Simulation summary

hybrid DFT (HSE06) predicts that the Sc_{Zr}-H_{i} associate in baddeleyite (zirconia) has a binding energy (energy cost of separating the pair) for Fermi energy at mid-gap of 0.44 eV, a binding energy (energy cost of separating the pair) for Fermi energy at the conduction band edge of -0.09 eV and a binding energy (energy cost of separating the pair) for neutral pair from neutral constituents of 4.87 eV. hybrid DFT (HSE06) predicts that the In_{Hf}-Sn_{Hf} associate in monoclinic hafnium oxide (space group P2_1/c) has a binding energy (energy cost of separating the pair) for Fermi energy at mid-gap of 0.06 eV, a binding energy (energy cost of separating the pair) for Fermi energy at the conduction band edge of -0.22 eV and a binding energy (energy cost of separating the pair) for neutral pair from neutral constituents of 0.04 eV. hybrid DFT (HSE06) predicts that the B_{N}-C_{N} associate in h-boron nitride (remark: B_N(+1) may not be converged) has a binding energy (energy cost of separating the pair) for B_{N}• + C_{N}× ⇌ (B_{N}–C_{N})• of 2.01 eV.